crystal  symmetry  method  result
CuGaAl  Pmmm  PET-OMAD-S (machine-learned potential)  conventional cell volume (Z = 1) 47.73 Å³
Sr₁₂Bi₅P₂  C2/m  r2SCAN+rVV10  volume of the unit cell (Z = 2) 1606 Å³; volume per atom 42.27 Å³
Co₄C₂AsCl  P6̄m2  PET-OMat-S (machine-learned potential)  unit cell volume 88.77 Å³; number of atoms in the cell 8
Cs₂LiNiBr₆  P3̄m1  r2SCAN+U+rVV10  conventional cell volume (Z = 1) 296.5 Å³